Computed values

Ga1 Pt1 V1 (Cmcm, No. 63) by MACE-MPA-0 (machine-learned potential) => unit cell volume (12 atoms) 175.0 Å³
Ag1 Cd1 Mg2 Rh2 (P$\bar{3}$m1, No. 164) by DFT-PBE => unit cell volume 98.94 Å³, number of formula units Z 1
Mg2Cd3S5 (R-3m) by DFT-PBEsol => unit cell volume (hexagonal axes) 563.9 Å³, number of atoms in the cell 30
Ir3 Mn1 (Pm$\bar{3}$m, No. 221) by OFR2 => unit cell volume (Z = 1) 54.38 Å³
ordered Ba$_{0.5}$Ca$_{0.5}$ZrO$_{3}$ (Cmcm, No. 63) by DFT-PBE => unit cell volume 569.5 Å³, number of atoms in the cell 40
Ta2IrAl3 (P63/mmc) by mBEEF => unit cell volume 179.2 Å³, number of formula units Z 2, volume per atom 14.94 Å³
Ag2 Sr1 Zn1 (R3m, No. 160) by DFT-PBEsol => unit cell volume (hexagonal axes, Z = 3) 282.4 Å³
Ag1 Cl6 Mg1 Mn1 (P$\bar{3}$1c, No. 163) by r2SCAN+U => unit cell volume 401.6 Å³, number of formula units Z 2, volume per atom 22.31 Å³
Au3 Ba1 Rb1 (Cmcm, No. 63) by DFT (r2SCAN) => unit cell volume 621.2 Å³, number of atoms in the cell 20, volume per atom 31.06 Å³
Cl1 N1 U1 (C2/m, No. 12) by r2SCAN+rVV10 => unit cell volume 238.7 Å³, number of atoms in the cell 12, volume per atom 19.89 Å³
N2 W1 Zr1 (R$\bar{3}$m, No. 166) by DFT-PBEsol => unit cell volume (hexagonal axes, 12 atoms) 129.1 Å³
La2 Na2 Th5 (P$\bar{3}$m1, No. 164) by r2SCAN+rVV10 => unit cell volume (18 atoms) 595.8 Å³